Simulation summary

DFT (LDA) predicts that galena (PbS) (Fm-3m) has a cell volume V of 199.2 Å³, a number of atoms in the cell of 8 and a volume per atom of 24.90 Å³. AM05 gives ordered Hf$_{0.5}$Zr$_{0.5}$Cr$_{2}$ (F-43m) a cell volume V (24 atoms) of 345.8 Å³. DFT (PBEsol) gives Mo$_{2}$AsP$_{2}$ (Cm) a cell volume V of 311.4 Å³, a number of atoms in the cell of 20 and a volume per atom of 15.57 Å³. RPBE gives body-centered cubic columbium a cell volume V of 36.86 Å³ and a number of atoms in the cell of 2.